Simulation summary

V3TeCl7 (P3m1) by r2SCAN+U+rVV10 -> magnetic moment 0.00 μB/formula unit
CaPuO4 (R-3m) by HSE06 hybrid DFT -> magnetic moment 2.00 μB/formula unit
KMnI3 (P63/mmc) by HSE06 hybrid DFT -> magnetic moment 0.00 μB/formula unit
beta-Fe₂PO₅ (No. 141) by r2SCAN meta-GGA -> magnetic moment 0.00 μB/formula unit
rhombohedral Ta₂CN (No. 166) by r2SCAN meta-GGA -> magnetic moment 0.00 μB/formula unit
monoclinic CoPb₂I₆ (No. 12) by r2SCAN meta-GGA (remark: another spin order may be lower) -> magnetic moment 3.00 μB/formula unit
tetragonal Sr₃ZnTe₄ (No. 114) by HSE06 hybrid DFT -> magnetic moment 0.00 μB/formula unit
Mg2HgF6 (R3) by HSE06 hybrid DFT -> magnetic moment 0.00 μB/formula unit
trigonal Na₂PdC₂ (No. 164) by r2SCAN+rVV10 -> magnetic moment 0.00 μB/formula unit
tetragonal PrMnTiSn₂ (No. 119) by DFT (PBEsol) (remark: doubtful; another spin order may be lower) -> magnetic moment 4.04 μB/formula unit
V2FeSi (Fm-3m) by DFT (PBE) (remark: not the ground state) -> magnetic moment 1.40 μB/formula unit
trigonal CoCu₅Al₄ (No. 156) by r2SCAN meta-GGA (remark: another spin order may be lower) -> magnetic moment 1.92 μB/formula unit